Crystal  Space group  Functional  Specific heat c$_{v}$ at 298 K [J/(g K)]
PdGeS  Pca21  DFT-r2SCAN  0.321
CsErZnSe$_{3}$  Cmcm, orthorhombic  r2SCAN+rVV10  0.240
Ge2WF8  P-1  r2SCAN+U+rVV10  0.488
Er3CrS6  Pnnm  DFT-r2SCAN  0.304
Cu3VTeS3  R3m  DFT-r2SCAN  0.386
CoWO3F2  Cmcm  r2SCAN+U  0.414
Co$_{5}$MnSe$_{8}$  F$\bar{4}$3m, cubic  DFT-r2SCAN  0.328
TbCuS$_{2}$  P2$_{1}$/c, monoclinic  DFT-r2SCAN  0.323
CsSCN  Pnma, orthorhombic  r2SCAN+rVV10  0.411
Hf2(CN2)N2  P-3m1  DFT-r2SCAN  0.280
InAsO$_{4}$  Pnma, orthorhombic  DFT-r2SCAN  0.430
Ca$_{4}$HoO(BO$_{3}$)$_{3}$  Cm, monoclinic  DFT-r2SCAN  0.595
AuAl5Te8  P-42m  r2SCAN+rVV10  0.241
ZnGaAlSe$_{4}$  I$\bar{4}$, tetragonal  DFT-r2SCAN  0.339
La$_{2}$HfO$_{5}$  Pnma, orthorhombic  DFT-r2SCAN  0.305
CuGa$_{3}$P$_{2}$Se$_{2}$  P$\bar{4}$m2, tetragonal  DFT-r2SCAN  0.368
FeBO$_{3}$  Pnma, orthorhombic  r2SCAN+U  0.680
Sr5V3O13  P63/m  DFT-r2SCAN  0.510
YAuO$_{3}$  P2$_{1}$/m, monoclinic  DFT-r2SCAN  0.292
LaBiO2Te  I4mm  DFT-r2SCAN  0.222
CuGaTeSe  Cc, monoclinic  r2SCAN+rVV10  0.280